When quaternary Heusler MnFeCoSi is calculated with r²SCAN+rVV10, the unit-cell volume (Z = 4) is 170.9 Å³.
When C2H7N3S2 (P-1, triclinic) is calculated with r²SCAN+rVV10, the unit cell volume (Z = 2) is 268.1 Å³ and the volume per atom is 9.575 Å³.
We ran PBE+D3(BJ) on TaW3S6Te2 (P3m1, trigonal) and found that its unit cell volume is 228.6 Å³ and its number of atoms in the cell is 12.
When CsNa5As2 (P3m1) is calculated with PET-OMAD-S+D3(BJ) (machine-learned potential), the cell volume V is 219.2 Å³, the number of formula units Z is 1 and the volume per atom is 27.40 Å³.
We ran OFR2 on MnPd (P4/mmm) and found that its conventional cell volume is 28.18 Å³ and its number of formula units Z is 1.
When NaAu3HfTe4 (P-43m) is calculated with SevenNet-l3i5 (machine-learned potential), the volume of the conventional unit cell (9 atoms) is 293.6 Å³.
When vanadium aluminum carbide MAX phase is calculated with SCAN, the cell volume is 93.92 Å³ and the number of atoms in the cell is 8.
We ran r²SCAN+U on double perovskite Ba2MnMoO6 and found that its unit cell volume (40 atoms) is 551.6 Å³ and its volume per atom is 13.79 Å³.
When HfIrNiSi3 (R3m, rhombohedral) is calculated with PBEsol, the cell volume V (hexagonal axes, Z = 3) is 279.4 Å³.
When 2H-molybdenum ditelluride (P63/mmc, hexagonal) is calculated with rev-vdW-DF2, the cell volume is 152.2 Å³ and the number of atoms in the cell is 6.
We ran r2SCAN on Cu5Sn2S7 (Cc) and found that its unit cell volume is 1093 Å³, its number of atoms in the cell is 56 and its volume per atom is 19.52 Å³.
We ran PET-OMat-S (machine-learned potential) on V2MoNi (P4/mmm, tetragonal) and found that its cell volume (Z = 1) is 53.44 Å³ and its volume per atom is 13.36 Å³.
When Mn5CrO8 (C2/m, monoclinic) is calculated with r2SCAN, the cell volume is 306.0 Å³ and the number of atoms in the cell is 28.
We ran r2SCAN on Ba3Cd2Zn4O9 (Immm, orthorhombic) and found that its volume of the unit cell (Z = 2) is 510.8 Å³ and its volume per atom is 14.19 Å³.
We ran PBE+U on Li2FeAs2O7 (P-1, triclinic) and found that its cell volume (Z = 2) is 318.0 Å³ and its volume per atom is 13.25 Å³.
We ran r²SCAN+D4 on Al5P3Bi2 (R3m, rhombohedral) and found that its cell volume V (hexagonal axes) is 732.2 Å³ and its number of formula units Z is 3.
We ran r²SCAN+rVV10 on zirconium trichloride (C2/m, monoclinic) and found that its unit-cell volume is 405.9 Å³ and its number of formula units Z is 4.
When α-boron is calculated with HSE06, the conventional cell volume (hexagonal axes, 36 atoms) is 257.4 Å³.
When cubic cadmium fluoride is calculated with vdW-DF-cx, the unit-cell volume is 157.6 Å³ and the number of formula units Z is 4.
We ran HSE06 on CuAu (P6/mmm, hexagonal) and found that its conventional cell volume is 101.0 Å³ and its number of atoms in the cell is 6.
We ran PET-MAD-S 1.6 (machine-learned potential) on WC-type molybdenum phosphide and found that its unit cell volume (Z = 1) is 28.85 Å³.
When Sr2In6Si (P-3m1) is calculated with PBEsol, the unit-cell volume is 236.2 Å³, the number of formula units Z is 1 and the volume per atom is 26.24 Å³.
We ran r2SCAN on LiMgAs (F-43m, cubic) and found that its conventional cell volume (12 atoms) is 234.2 Å³.
When In2GaAl2As5 (R3m, rhombohedral) is calculated with PBE+D3(BJ), the cell volume (hexagonal axes) is 754.1 Å³ and the number of formula units Z is 3.
When Ge4Se3S (P-1) is calculated with r²SCAN+rVV10, the conventional cell volume (16 atoms) is 368.5 Å³ and the volume per atom is 23.03 Å³.
We ran PBEsol on Cd3S2Se (Cm) and found that its conventional cell volume (24 atoms) is 622.1 Å³ and its volume per atom is 25.92 Å³.
When ordered HgTe0.5S0.5 (P4/mmm, tetragonal) is calculated with SCAN, the volume of the unit cell (4 atoms) is 96.88 Å³ and the volume per atom is 24.22 Å³.
When AuBSe2 (I-42d, tetragonal) is calculated with SOGGA11, the unit cell volume (16 atoms) is 295.5 Å³.
We ran r2SCAN on RbNaMgO2 (C2/c, monoclinic) and found that its conventional cell volume (Z = 4) is 316.3 Å³.
When Ta2WO8 (Cm) is calculated with r2SCAN, the unit-cell volume (Z = 2) is 304.1 Å³.
When Na5Fe6Ge2As4 (Cmm2, orthorhombic) is calculated with r2SCAN, the unit-cell volume (34 atoms) is 672.9 Å³ and the volume per atom is 19.79 Å³.
We ran PBEsol on MgBeCd2Te4 (Cm, monoclinic) and found that its unit cell volume (Z = 2) is 489.7 Å³.